DFT results

Formula, Symmetry, Theory, Average Bader volume of Zr [Å3], Average Bader volume of Zn [Å3], Average Bader volume of Ge [Å3]
ZnZrGe2, "P4/nmm, #129", r²SCAN, 14.5, 14.0, 20.2